Computed values

Q: What does r²SCAN with HSE06 band edges give for the S vacancy in LaPS (space group Pnma) (4c site (0.01, 0.25, 0.31), most favorable growth conditions for this defect)?
A: The formation energy with Fermi level at valence band top (charge +2) is 0.35 eV, the formation energy with Fermi level at valence band top (charge +1) is 1.02 eV and the formation energy with Fermi level at valence band top (charge 0) is 1.74 eV.

Q: What does r²SCAN with HSE06 band edges give for the Ba vacancy in barium cadmium tantalate (space group P-3m1) (2d (1/3, 2/3, z) with z = 0.34, growth limit where the defect's ΔH<sub>f</sub> is lowest) (remark: further charges may be stable)?
A: The formation energy with Fermi level at valence band top (charge +2) is 1.97 eV, the formation energy with Fermi level at valence band top (charge 0) is 3.52 eV, the formation energy with Fermi level at valence band top (charge -1) is 4.18 eV and the formation energy with Fermi level at valence band top (charge -2) is 5.18 eV.